Computed values

monoclinic Cs2P4O11 [#5]
functional: DFT (r2SCAN)
cell volume (34 atoms): 624.2 Å³
volume per atom: 18.36 Å³